DFT results

compound; space group; theory; remark; bulk/shear modulus ratio; vl [km s⁻¹]; shear sound velocity [km s⁻¹]; average sound velocity [km s⁻¹]; Debye temperature θD [K]; amorphous limit of the lattice thermal conductivity [W m⁻¹ K⁻¹]; expt.
Ru2MoGa; No. 123; r²SCAN; metallic, and in good metals electrons carry most of the heat; 2.28; 6.21; 3.27; 3.65; 451; 1.2; -
Ti6VSb2; P-62m; r²SCAN; metallic, and in good metals electrons carry most of the heat; 2.50; 5.41; 2.76; 3.09; 352; 0.89; -
La5Y11O24; No. 1; r²SCAN; -; 2.47; 6.27; 3.22; 3.60; 426; 1.1; -
Mg5Pd2Ga5; C2/m; r²SCAN; metallic, and in good metals electrons carry most of the heat; 2.03; 4.74; 2.59; 2.89; 328; 0.80; -
Y4N2S3; Pnnm; r²SCAN; -; 1.72; 5.53; 3.17; 3.52; 384; 0.89; -
Y3PtAg2In3; No. 189; r²SCAN; metallic, and in good metals electrons carry most of the heat; 2.23; 4.09; 2.17; 2.42; 254; 0.58; -
RbHIF7; No. 2; r²SCAN; -; 2.24; 2.66; 1.41; 1.58; 190; 0.50; -
BiMn3O8; No. 212; r²SCAN+U; -; 1.63; 5.68; 3.30; 3.66; 468; 1.3; -
SrCu2O3; No. 65; r²SCAN; -; 2.07; 5.69; 3.08; 3.44; 433; 1.2; Debye temperature 400 K (calorimetric, approximate value, low-temperature specific heat)
Ti2NiZn2; No. 129; r²SCAN; metallic, and in good metals electrons carry most of the heat; 2.15; 5.59; 2.99; 3.34; 411; 1.1; -
Y3InTe6; Cmc21; r²SCAN+rVV10; -; 2.05; 3.57; 1.94; 2.16; 201; 0.40; -
BiMgPtO6; No. 102; r²SCAN; -; 2.35; 5.64; 2.94; 3.29; 430; 1.2; -
Ba2Mg3Zn2; No. 12; r²SCAN; metallic, and in good metals electrons carry most of the heat; 2.16; 3.34; 1.79; 2.00; 192; 0.40; -
La4InSb2; I-42d; r²SCAN+rVV10; metallic, and in good metals electrons carry most of the heat; 1.91; 3.68; 2.04; 2.28; 212; 0.42; -
Y8BiSb5; No. 82; r²SCAN+rVV10; metallic, and in good metals electrons carry most of the heat; 1.95; 4.22; 2.33; 2.60; 255; 0.54; -
La2TaIr4Si3; P-4m2; r²SCAN; metallic, and in good metals electrons carry most of the heat; 2.89; 4.63; 2.25; 2.53; 286; 0.73; -